MACE-MPA-0 (machine-learned potential) predicts that YNiIn (P-62m) has a cell volume V of 184.5 Å³, a number of atoms in the cell of 9 and a volume per atom of 20.50 Å³.

r²SCAN gives LiMn₂Si₂Te₆ (R-3) a cell volume V (hexagonal axes, Z = 3) of 940.2 Å³.

PET-OMAD-S (machine-learned potential) predicts that Al₂InGaO₆ (P-3m1) has a unit cell volume of 102.7 Å³, a number of formula units Z of 1 and a volume per atom of 10.27 Å³.

r²SCAN predicts that WRu₄Al₃ (I4/mmm) has a unit-cell volume (Z = 2) of 218.6 Å³.

GGA-PBEsol gives SrPbRu2O6 (I-42m) a unit cell volume of 239.7 Å³ and a number of atoms in the cell of 20.

r²SCAN gives Ta₂NiRh (P4mm) a unit cell volume (Z = 1) of 60.36 Å³.

r2SCAN+D4 predicts that BiCl₃ (bismuth chloride) (P2₁/c) has a cell volume V (16 atoms) of 419.4 Å³.

GGA-PBEsol gives L10 CrPt a cell volume (2 atoms) of 26.87 Å³ and a volume per atom of 13.43 Å³.

GGA-PBE gives Ca₂LaNbO₆ (P4/mmm) a cell volume of 160.2 Å³ and a number of atoms in the cell of 10.

HSE12 gives BaCaCu4Si4N2 (Cmmm) a volume of the unit cell of 380.0 Å³ and a number of formula units Z of 2.

r²SCAN gives Nb₂PtAl₃ (P6₃/mmc) a cell volume (Z = 2) of 186.7 Å³.

HSE12 predicts that Ta₄NiPd₅ (Cmmm) has a volume of the unit cell (Z = 2) of 308.6 Å³ and a volume per atom of 15.43 Å³.

r2SCAN+rVV10 gives RbNb₃O₂N₄ (Immm) a unit-cell volume (40 atoms) of 606.8 Å³.

rigid-ion Morse (force field) predicts that Sc₂SnGeO₇ (Cm) (remark: doubtful: it relaxed to a cell whose proportions differ from the given one's by over 8%) has a volume of the conventional unit cell (22 atoms) of 306.1 Å³.

Stillinger-Weber (force field) predicts that Cd3Zn4SSe6 (Cm) has a volume of the unit cell (28 atoms) of 681.6 Å³.

r²SCAN predicts that ScRhW₃O₁₂ (R-3) has a unit cell volume (hexagonal axes, Z = 6) of 1876 Å³.

HSEsol gives Pd2CuSn (P4/mmm) a unit cell volume of 59.74 Å³, a number of atoms in the cell of 4 and a volume per atom of 14.94 Å³.

r²SCAN predicts that Mn₃HgS₂Se₂ (R3m) has a cell volume V (hexagonal axes, 24 atoms) of 600.0 Å³.

SevenNet-0 (machine-learned potential) gives CoPt2Ni9 (P4/mmm) a unit cell volume of 140.4 Å³ and a number of formula units Z of 1.

RPBE gives Fe₂(SeO₃)₃ (ferric selenite) (P6₃/m) a unit cell volume of 464.2 Å³ and a number of formula units Z of 2.

PET-MAD-S 1.6 (machine-learned potential) predicts that CsCl-type LiPb has a unit cell volume of 44.55 Å³ and a number of atoms in the cell of 2.

LDA gives arcanite (potassium sulfate) a volume of the unit cell of 396.5 Å³, a number of formula units Z of 4 and a volume per atom of 14.16 Å³.

r²SCAN predicts that LaGeSbO₆ (P312) has a unit cell volume of 119.4 Å³ and a number of formula units Z of 1.

GGA-PBE predicts that Cd6S3Se2Te (P31m) has a volume of the unit cell (Z = 1) of 346.7 Å³ and a volume per atom of 28.89 Å³.

optB86b-vdW gives Pd2Pt (Immm) a unit-cell volume of 90.18 Å³ and a number of atoms in the cell of 6.

r²SCAN gives Cs₄Mg₃H₁₀ (Cmce) a unit cell volume (68 atoms) of 1259 Å³.

r²SCAN gives BaCaPb (P4/nmm) a unit cell volume of 238.6 Å³ and a number of atoms in the cell of 6.

HSE predicts that K2BaS2 (I4/mmm) has a volume of the unit cell (10 atoms) of 300.5 Å³.

MACE-MPA-0 (machine-learned potential) gives Hf₃Fe₂Ni (P4/mmm) a cell volume V (6 atoms) of 93.71 Å³ and a volume per atom of 15.62 Å³.

GGA-PBE predicts that Cs2AgVTe4 (Fddd) has a unit-cell volume (Z = 8) of 2653 Å³.

GGA-PBE predicts that Ca₄GeBr₄ (P-43m) has a volume of the conventional unit cell of 325.3 Å³ and a number of atoms in the cell of 9.

r2SCAN+rVV10 gives CdAu2Se4 (P-4) a volume of the conventional unit cell of 181.3 Å³ and a number of atoms in the cell of 7.